r2SCAN+rVV10 predicts that Sr₂Zn₂Bi₃ (C2/m) has a formation enthalpy of -0.6 eV per atom.
r2SCAN gives In₃Sn (P4/mmm) a formation enthalpy of 0.1 eV per atom.